## fluorite-type cobalt disilicide (space group Fm3̄m)
optB86b-vdW results
conventional cell volume: 152.8 Å³
number of formula units Z: 4

## RuCuAl4 (space group P4/mmm)
DFT (PBEsol) results
cell volume (6 atoms): 97.26 Å³
volume per atom: 16.21 Å³